First-principles data

Calculations on La3Mo4O16F in P-1 with r²SCAN yield an electron density of states mass of 5.7 m_e, an effective density of conduction states at 300 K of 3.4e+20 per cm³, a distance to the next conduction band of 0.03 eV, a hole mass of 12 m_e, a hole density of states mass of 8.9 m_e and an effective density of valence states at 300 K of 6.6e+20 per cm³.
With r²SCAN, we obtain for Ag2ZrF7 in C2/c an electron density of states mass of 3.8 m_e, an effective density of conduction states at 300 K of 1.8e+20 per cm³, a distance to the next conduction band of its spin of 0.00 eV, a distance to the conduction bottom of the other spin of 3.55 eV, a hole mass of 7.4 m_e and a hole density of states mass of 4.4 m_e.
With r2SCAN+rVV10, we obtain for C10H11Cl2NO2 in Pc an electron density of states mass of 9.5 m_e, an effective density of conduction states at 300 K of 7.3e+20 per cm³, a distance to the next conduction band of 0.00 eV, a hole mass of 2.5 m_e, a hole density of states mass of 2.7 m_e and an effective density of valence states at 300 K of 1.1e+20 per cm³.
With r²SCAN, we obtain for Na2CdTiO4 in I-4 an electron density of states mass of 0.66 m_e, an effective density of conduction states at 300 K of 1.3e+19 per cm³, a distance to the next conduction band of 2.02 eV, a hole mass of 4.9 m_e, a hole density of states mass of 8.5 m_e and an effective density of valence states at 300 K of 6.2e+20 per cm³.
Calculations on C8H12N2O3 in P-1 with r2SCAN+rVV10 yield an electron density of states mass of 8.3 m_e, an effective density of conduction states at 300 K of 6e+20 per cm³, a distance to the next conduction band of 0.08 eV, a hole mass of 8.4 m_e, a hole density of states mass of 9.4 m_e and an effective density of valence states at 300 K of 7.2e+20 per cm³.
Calculations on BaPdF4 in I4/mcm with r²SCAN yield an electron density of states mass of 3.4 m_e, an effective density of conduction states at 300 K of 1.6e+20 per cm³, a distance to the next conduction band of 0.24 eV, a hole mass of 13 m_e, a hole density of states mass of 16 m_e and an effective density of valence states at 300 K of 1.7e+21 per cm³.
With r²SCAN, we obtain for AcRh2O6 in P-31m an electron density of states mass of 10 m_e, an effective density of conduction states at 300 K of 8e+20 per cm³, a distance to the next conduction band of its spin of 0.15 eV, a hole mass of 1.7 m_e, a hole density of states mass of 5.8 m_e and an effective density of valence states at 300 K of 3.5e+20 per cm³.
With r2SCAN+U, we obtain for Fr2RbCrF6 in Fm-3m an electron density of states mass of 5.5 m_e, an effective density of conduction states at 300 K of 3.2e+20 per cm³, a distance to the next conduction band of its spin of 0.00 eV, a distance to the conduction bottom of the other spin of 0.81 eV, a hole density of states mass of 38 m_e and an effective density of valence states at 300 K of 5.9e+21 per cm³.
Calculations on Li2GeSiS4 in Pmn21 with r²SCAN yield an electron density of states mass of 0.56 m_e, an effective density of conduction states at 300 K of 1e+19 per cm³, a distance to the next conduction band of 0.94 eV, a hole mass of 0.45 m_e, a hole density of states mass of 2.4 m_e and an effective density of valence states at 300 K of 9.3e+19 per cm³.
With r2SCAN+rVV10, we obtain for SnCl4 in P21/c an electron density of states mass of 0.84 m_e, an effective density of conduction states at 300 K of 1.9e+19 per cm³, a distance to the next conduction band of 0.40 eV, a hole mass of 6.6 m_e, a hole density of states mass of 7.1 m_e and an effective density of valence states at 300 K of 4.8e+20 per cm³.
With r2SCAN+rVV10, we obtain for C23H29O4P in P1 an electron density of states mass of 10 m_e, an effective density of conduction states at 300 K of 8.1e+20 per cm³, a distance to the next conduction band of 0.23 eV, a hole mass of 18 m_e, a hole density of states mass of 11 m_e and an effective density of valence states at 300 K of 9.1e+20 per cm³.
Calculations on RbLi2P in Pmmn with r²SCAN yield an electron density of states mass of 0.33 m_e, an effective density of conduction states at 300 K of 4.7e+18 per cm³, a distance to the next conduction band of 0.93 eV, a hole mass of 0.68 m_e, a hole density of states mass of 1.5 m_e and an effective density of valence states at 300 K of 4.8e+19 per cm³.
With r²SCAN, we obtain for RbTaTeO6 in Imma an electron density of states mass of 0.70 m_e, an effective density of conduction states at 300 K of 1.5e+19 per cm³, a distance to the next conduction band of 1.69 eV, a hole mass of 2.4 m_e, a hole density of states mass of 5.8 m_e and an effective density of valence states at 300 K of 3.5e+20 per cm³.
With r²SCAN, we obtain for Li3As11 in Cm an electron density of states mass of 0.29 m_e, an effective density of conduction states at 300 K of 4e+18 per cm³, a distance to the next conduction band of 0.56 eV, a hole mass of 0.66 m_e, a hole density of states mass of 0.64 m_e and an effective density of valence states at 300 K of 1.3e+19 per cm³.
Calculations on Sr2BiAlO6 in I4/m with r²SCAN yield an electron density of states mass of 0.39 m_e, an effective density of conduction states at 300 K of 6.1e+18 per cm³, a distance to the next conduction band of 4.64 eV, a hole mass of 1.8 m_e, a hole density of states mass of 7.6 m_e and an effective density of valence states at 300 K of 5.3e+20 per cm³.
Calculations on Na5TlS4 in P21/m with r²SCAN yield an electron density of states mass of 0.38 m_e, an effective density of conduction states at 300 K of 6e+18 per cm³, a distance to the next conduction band of 0.70 eV, a hole mass of 1.0 m_e, a hole density of states mass of 1.4 m_e and an effective density of valence states at 300 K of 4.4e+19 per cm³.
With r²SCAN, we obtain for K2PuO4(O2) in C2/m an electron density of states mass of 13 m_e, an effective density of conduction states at 300 K of 1.2e+21 per cm³, a distance to the next conduction band of its spin of 1.06 eV, a distance to the conduction bottom of the other spin of 1.09 eV, a hole mass of 3.3 m_e and a hole density of states mass of 4.6 m_e.
Calculations on C13H20Br2N4Ni in P-1 with r2SCAN+rVV10 yield an electron density of states mass of 13 m_e, an effective density of conduction states at 300 K of 1.1e+21 per cm³, a distance to the next conduction band of its spin of 0.00 eV, a distance to the conduction bottom of the other spin of 2.36 eV, a hole mass of 14 m_e and a hole density of states mass of 5.2 m_e.
With r2SCAN+rVV10, we obtain for Ca3SbAs in Pmmn an electron density of states mass of 0.54 m_e, an effective density of conduction states at 300 K of 1e+19 per cm³, a distance to the next conduction band of 0.67 eV, a hole mass of 0.53 m_e, a hole density of states mass of 0.80 m_e and an effective density of valence states at 300 K of 1.8e+19 per cm³.
With r²SCAN, we obtain for spinel CdAl2Se4 an electron density of states mass of 0.12 m_e, an effective density of conduction states at 300 K of 1.1e+18 per cm³, a distance to the next conduction band of 0.16 eV, a hole mass of 0.64 m_e, a hole density of states mass of 5.2 m_e and an effective density of valence states at 300 K of 3e+20 per cm³.
With r2SCAN+rVV10, we obtain for C12H12N4 in C2/c an electron density of states mass of 3.1 m_e, an effective density of conduction states at 300 K of 1.4e+20 per cm³, a distance to the next conduction band of 0.24 eV, a hole mass of 2.3 m_e, a hole density of states mass of 2.8 m_e and an effective density of valence states at 300 K of 1.2e+20 per cm³.
Calculations on BaRu(BO3)2 in R-3c with r²SCAN yield an electron density of states mass of 7.6 m_e, an effective density of conduction states at 300 K of 5.2e+20 per cm³, a distance to the next conduction band of its spin of 0.00 eV, a hole mass of 2.8 m_e, a hole density of states mass of 5.7 m_e and an effective density of valence states at 300 K of 3.4e+20 per cm³.
Calculations on K2CuCl3 in Pnma with r2SCAN+rVV10 yield an electron density of states mass of 0.44 m_e, an effective density of conduction states at 300 K of 7.3e+18 per cm³, a distance to the next conduction band of 0.68 eV, a hole mass of 5.4 m_e, a hole density of states mass of 15 m_e and an effective density of valence states at 300 K of 1.4e+21 per cm³.
With r2SCAN+rVV10, we obtain for CsSmSe4 in P4/nbm an electron density of states mass of 1.8 m_e, an effective density of conduction states at 300 K of 6.1e+19 per cm³, a distance to the next conduction band of 0.37 eV, a hole mass of 0.47 m_e, a hole density of states mass of 1.1 m_e and an effective density of valence states at 300 K of 3e+19 per cm³.
Calculations on Ga2Se2S in I41md with r2SCAN+rVV10 yield an electron density of states mass of 0.68 m_e, an effective density of conduction states at 300 K of 1.4e+19 per cm³, a distance to the next conduction band of 0.15 eV, a hole mass of 0.64 m_e, a hole density of states mass of 1.7 m_e and an effective density of valence states at 300 K of 5.8e+19 per cm³.
With r²SCAN, we obtain for Cs2Cu3SnF12 in P21/c an electron density of states mass of 9.0 m_e, an effective density of conduction states at 300 K of 6.8e+20 per cm³, a distance to the next conduction band of its spin of 0.20 eV, a hole mass of 18 m_e, a hole density of states mass of 12 m_e and an effective density of valence states at 300 K of 1e+21 per cm³.
With r²SCAN, we obtain for SrEu2V2O8 in R-3m an electron density of states mass of 3.0 m_e, an effective density of conduction states at 300 K of 1.3e+20 per cm³, a distance to the next conduction band of its spin of 0.23 eV, a distance to the conduction bottom of the other spin of 0.26 eV, a hole density of states mass of 39 m_e and an effective density of valence states at 300 K of 6.1e+21 per cm³.
With r2SCAN+rVV10, we obtain for KZnCrTe3 in P21/m an electron density of states mass of 0.34 m_e, an effective density of conduction states at 300 K of 5e+18 per cm³, a distance to the next conduction band of its spin of 0.33 eV, a distance to the conduction bottom of the other spin of 1.05 eV, a hole mass of 0.70 m_e and a hole density of states mass of 0.86 m_e.
With r2SCAN+rVV10, we obtain for C6H12Li2O12S2 in P-1 an electron density of states mass of 9.2 m_e, an effective density of conduction states at 300 K of 7e+20 per cm³, a distance to the next conduction band of 1.06 eV, a hole mass of 11 m_e, a hole density of states mass of 14 m_e and an effective density of valence states at 300 K of 1.3e+21 per cm³.
Calculations on MnIn2IO8 in Cmmm with r²SCAN yield an electron density of states mass of 0.37 m_e, an effective density of conduction states at 300 K of 5.8e+18 per cm³, a distance to the next conduction band of its spin of 0.80 eV, a hole mass of 9.5 m_e, a hole density of states mass of 8.5 m_e and an effective density of valence states at 300 K of 6.2e+20 per cm³.
Calculations on Co2IrO6 in P42/mnm with r2SCAN+U yield an electron density of states mass of 5.7 m_e, an effective density of conduction states at 300 K of 3.4e+20 per cm³, a distance to the next conduction band of its spin of 0.00 eV, a hole mass of 2.5 m_e, a hole density of states mass of 6.1 m_e and an effective density of valence states at 300 K of 3.7e+20 per cm³.
With r2SCAN+rVV10, we obtain for BaTe3 in P-421m an electron density of states mass of 0.82 m_e, an effective density of conduction states at 300 K of 1.9e+19 per cm³, a distance to the next conduction band of 0.35 eV, a hole mass of 1.3 m_e, a hole density of states mass of 5.5 m_e and an effective density of valence states at 300 K of 3.2e+20 per cm³.